First-principles data

## SrBi2HfO6 (R3)
HSE06+BSE results
binding energy E_bind of the lowest momentum-direct exciton: 0.512 eV
excitation energy of the lowest-lying bright excitonic state: 3.852 eV
strong-absorption onset (α = 10 μm⁻¹): 3.675 eV
power reflection coefficient at 589 nm: 17.30 %
index of refraction at 589 nm: 2.424

## barium sulphite (BaSO3) (P21/m)
HSE06+BSE results
binding energy E_bind of the lowest momentum-direct exciton: 1.259 eV
excitation energy of the lowest-lying bright excitonic state: 4.670 eV
n at 589 nm including e–h interaction: 1.835

## CsSrTlCl6 (P312)
G0W0+BSE results
binding energy E_bind of the lowest momentum-direct exciton: 2.056 eV
excitation energy of the lowest-lying bright excitonic state: 3.783 eV
n at 589 nm including e–h interaction: 1.663

## CsB3S5 (P1)
HSE06+BSE results
binding energy E_bind of the lowest momentum-direct exciton: 1.043 eV
excitation energy of the lowest-lying bright excitonic state: 2.836 eV

## Na2CdCl4 (Cmmm)
G0W0+BSE results
binding energy E_bind of the lowest momentum-direct exciton: 1.360 eV
excitation energy of the lowest-lying bright excitonic state: 6.152 eV
n at 589 nm including e–h interaction: 1.671

## C4H8N3O4As (P1), external pressure of 0.5 GPa
HSE06+BSE results
binding energy E_bind of the lowest momentum-direct exciton: 1.551 eV
excitation energy of the lowest-lying bright excitonic state: 3.193 eV
n at 589 nm including e–h interaction: 1.872

## Sr2TeI2 (P-3m1), +2% biaxial (0001) strain at constant perpendicular cell length
HSE06+BSE results
binding energy E_bind of the lowest momentum-direct exciton: 0.645 eV
excitation energy of the lowest-lying bright excitonic state: 3.480 eV
n at 589 nm including e–h interaction: 2.348

## pyrochlore-type lanthanum zirconium oxide, external pressure of 6 GPa
HSE06+BSE results
remark: doubtful
binding energy E_bind of the lowest momentum-direct exciton: 0.571 eV
n at 589 nm including e–h interaction: 2.092

## C4H9PO4Se (Pc)
HSE06+BSE results
binding energy E_bind of the lowest momentum-direct exciton: 2.413 eV
n at 589 nm including e–h interaction: 1.784

## BaAl2TiO6 (R-3)
HSE06+BSE results
binding energy E_bind of the lowest momentum-direct exciton: 1.473 eV
excitation energy of the lowest-lying bright excitonic state: 3.780 eV
n at 589 nm including e–h interaction: 1.964

## Mg2AlBiO6 (R3)
HSE06+BSE results
binding energy E_bind of the lowest momentum-direct exciton: 0.541 eV
excitation energy of the lowest-lying bright excitonic state: 2.788 eV
n at 589 nm including e–h interaction: 2.189

## sodium cyanide (NaCN) (R3m)
HSE06+BSE results
binding energy E_bind of the lowest momentum-direct exciton: 2.674 eV
excitation energy of the lowest-lying bright excitonic state: 4.588 eV
n at 589 nm including e–h interaction: 1.655
lab value: NaCN (B1, Fm-3m): refractive index 1.452 (at 589 nm)

## PbB2GeO6 (R-3)
HSE06+BSE results
binding energy E_bind of the lowest momentum-direct exciton: 0.729 eV
excitation energy of the lowest-lying bright excitonic state: 5.379 eV
n at 589 nm including e–h interaction: 2.072

## Ba2AuInO4 (P4/mmm)
HSE06+BSE results
binding energy E_bind of the lowest momentum-direct exciton: 0.574 eV

## CsRbAs2F8 (C2)
HSE06+BSE results
binding energy E_bind of the lowest momentum-direct exciton: 2.225 eV
excitation energy of the lowest-lying bright excitonic state: 4.031 eV
n at 589 nm including e–h interaction: 1.617

## BaZrAs2O8 (P-3)
HSE06+BSE results
binding energy E_bind of the lowest momentum-direct exciton: 1.086 eV
excitation energy of the lowest-lying bright excitonic state: 4.876 eV
n at 589 nm including e–h interaction: 1.890

## LuScSe2O6F2 (Pm)
HSE06+BSE results
remark: doubtful
binding energy E_bind of the lowest momentum-direct exciton: 1.429 eV
excitation energy of the lowest-lying bright excitonic state: 3.961 eV
n at 589 nm including e–h interaction: 1.861

## Hf2TiSiO8 (P2/m)
HSE06+BSE results
binding energy E_bind of the lowest momentum-direct exciton: 0.527 eV
n at 589 nm including e–h interaction: 2.209

## GeH3Cl (Cmc21), at 2 GPa
HSE06+BSE results
binding energy E_bind of the lowest momentum-direct exciton: 0.975 eV
excitation energy of the lowest-lying bright excitonic state: 5.148 eV
n at 589 nm including e–h interaction: 1.976

## wolframite-type ScTaO4 (P2/c), -0.75% biaxial strain in the (010) plane
HSE06+BSE results
binding energy E_bind of the lowest momentum-direct exciton: 0.645 eV
excitation energy of the lowest-lying bright excitonic state: 5.343 eV
n at 589 nm including e–h interaction: 2.259

## Mg3Nb2O8 (C2/m), -3% axial strain in the [001] direction
HSE06+BSE results
binding energy E_bind of the lowest momentum-direct exciton: 1.658 eV
excitation energy of the lowest-lying bright excitonic state: 4.820 eV
n at 589 nm including e–h interaction: 1.965

## RbYSe2 (R-3m), with the lattice vectors of RbScSe2
HSE06+BSE results
binding energy E_bind of the lowest momentum-direct exciton: 0.362 eV
excitation energy of the lowest-lying bright excitonic state: 2.886 eV
n at 589 nm including e–h interaction: 2.701

## Na2SeCl2Br4 (I4/m)
HSE06+BSE results
binding energy E_bind of the lowest momentum-direct exciton: 1.244 eV
excitation energy of the lowest-lying bright excitonic state: 2.389 eV

## dilithium peroxide (LiO) (P-62m), +2% axial strain in the [1-100] direction
HSE06+BSE results
binding energy E_bind of the lowest momentum-direct exciton: 3.279 eV